First-principles data

## junction between β-Ga2O3 and β-Al0.75In0.5Ga0.75O3 on β-Al0.75In0.5Ga0.75O3(010)
a dielectric-dependent hybrid + spin-orbit coupling results
remark: this method failed a lab check: barrier for holes
valence band offset of the first layer with respect to the second layer: 0.021 eV

## CaC2-type LuC2 (I4/mmm)
DFT-r2SCAN results
bulk elastic modulus: 132 GPa

## Mg4Hg6Te3S5Se2 (C2)
DFT-PBEsol results
remark: doubtful: the gap is so narrow that the bands may be inverted
harmonic average of the effective mass of holes over crystal directions: 0.157 m_0

## MnNiCl6 (P-31m)
PBE0 results
net magnetization: 0.62 Bohr magnetons per atom

## Zr2RhGe2 (P4/mbm)
DFT-r2SCAN results
ε″ (interband, 3 eV): 17
ε″ (interband, 5 eV): 12

## tetragonal Ba2ZrS4(110) on top of tetragonal CuInS2(101)
r²SCAN+rVV10 results
interface separation energy: 0.785 J/m2
minimum atom–atom distance between film and substrate: 2.48 Å
interface dipole Δ: -0.268 eV

## skutterudite cobalt triarsenide (Im-3)
rVV10 results
bulk elastic modulus: 104 GPa
measured: bulk modulus 101 GPa (skutterudite)

## scheelite strontium tungstate (I4_1/a)
revPBE+D3 results
average volume per atom: 14.9 Å^3/atom

## Y3Cu7Zn2 (R-3m)
DFT-r2SCAN results
unscreened free-carrier plasma energy ħω_p: 4.09 eV
lowest principal unscreened plasma frequency: 3.78 eV
lowest plasmon energy: 12.20 eV
localized surface plasmon resonance quality factor −ε1/ε2 at 633 nm: 0.97
solar absorptivity of the opaque material: 31 %
visible transmittance T_vis at a film thickness of 10 nm: 34 %

## LaYCu2As4 (P4mm)
DFT-r2SCAN results
ΔHf: -0.96 eV/atom

## Ba2SrRe2O9 (R-3m)
DFT-r2SCAN results
DOS(EF) (with SOC): 0.28 per eV per atom

## C12H14CaN8 (P2_1/c)
r²SCAN+rVV10 results
shortest N–H bond length: 1.02 Å
shortest C–H bond length: 1.08 Å
shortest C–N bond length: 1.32 Å
shortest Ca–N bond length: 2.46 Å

## PtP2O6 (Pmna), point defect F_O, 8i position, fractional coordinates 0.11, 0.26, 0.83
DFT-HSE06 results
charge-state transition level (+/-) referenced to the VBM: 1.59 eV
charge-state transition level (+/-) under the CBM: 2.80 eV

## RaMn2P2 (I4/mmm)
r²SCAN shifted to the HSE06 gap results
refractive index n (λ → ∞): 3.22
ε_inf: 10.4
n at 589 nm: 3.72
Δn (long-wavelength limit): 0.191
refractive-index anisotropy at 589 nm: 0.030
energy at which direct absorption first reaches 1 per micrometre: 1.31 eV

## BaLaCuSe3 (Pnma)
r²SCAN+rVV10 results
electron effective mass along [010]: 0.39 m_0
electron effective mass along the c axis: 0.88 m_0
me* along a: 0.93 m_0

## LiZnBr3 (P2_1/m)
r²SCAN+rVV10 results
hole DOS mass mdh: 4.2 m_0
effective density of states at the valence band edge at 300 K: 2.1e+20 cm⁻³
splitting of the top two valence bands: 0.01 eV

## aluminum monoxycarbide (Pna2_1)
DFT-r2SCAN results
Froehlich coupling parameter of the electron polaron: 0.739
conduction-band polaron binding energy: 68 meV
polaronic electron mass: 0.34 m_0
hole–LO-phonon Fröhlich coupling αh: 1.63
binding energy of the hole polaron: 152 meV
h⁺ polaron eff. mass: 1.9 m_0

## ZrZnPb (P6_3/mmc)
DFT-r2SCAN results
average volume per atom: 20.8 Å^3/atom

## Sn2Ta2O7 (Fd-3m), electrons
HSE06 + spin-orbit coupling results
Seebeck coefficient (1e+18 cm⁻³ doping, 300 K): -659 μV K⁻¹
Seebeck coefficient (1e+19 cm⁻³ doping, 300 K): -461 μV K⁻¹
Seebeck coefficient (1e+20 cm⁻³ doping, 300 K): -271 μV K⁻¹
Seebeck coefficient (1e+21 cm⁻³ doping, 300 K): -108 μV K⁻¹

## MgHgSi2P4 (101) (I-4)
DFT-r2SCAN results
surface energy γ: 0.85 J/m2

## glassy Si0.72La0.28OxNy (N/(N+O) = 0.69)
r²SCAN+rVV10 results
remark: a learned potential made the glass
ion-clamped dielectric constant: 4.22
εs: 13.9

## Ag2BiSbSe4 (Imma), point defect V_Sb
r²SCAN with HSE06 band edges results
charge-state transition level (0/-) referenced to the VBM: 0.00 eV
charge-state transition level (0/-) under the CBM: 0.66 eV
charge-state transition level (-/2-) referenced to the VBM: 0.00 eV
charge-state transition level (-/2-) under the CBM: 0.66 eV
charge-state transition level (2-/3-) referenced to the VBM: 0.01 eV
charge-state transition level (2-/3-) under the CBM: 0.65 eV

## Al2V3Mo2 (R-3m)
vdW-DF2 results
DOS within ~0.2 eV of EF: 0.769 states/eV per atom

## CoPd electrode on a-Al2O3
r²SCAN with HSE06 band edges results
remark: a learned potential made the glass; doubtful
ΦBp: 3.548 eV